Simulation summary

Sr2BiI (P4/mmm), P2/m order with 67% unlike pairs by SevenNet-0 (machine-learned potential) => ΔE vs. R-3m order 28.47 meV atom⁻¹